Q: What does r²SCAN give for BaSrZn (I4mm)?
A: The shear modulus G is 11.3 GPa, the Young's modulus of elasticity is 27.6 GPa, the Poisson's ratio is 0.22, the ρ_calc is 3.95 g/cm³, the bulk modulus is 16.1 GPa and the A^U is 0.19.

Q: What does SevenNet-l3i5+D3(BJ) (machine-learned potential) give for thorium nitride iodide (P4/nmm)?
A: The V/N is 25.6 Å^3/atom.

Task: estimate the r2SCAN+rVV10 result for Ba8RhAg2 (C2/m).
Answer: on-site magnetic moment m_Rh 0.05 μ_B

Q: What does r2SCAN+rVV10 shifted to the HSE06 gap give for Cm4O3Br4 (Pmm2)?
A: The refractive index n_a at 589 nm is 2.83, the index of refraction for b-polarized light (589 nm) is 3.11 and the c-axis refractive index at 589 nm is 2.59.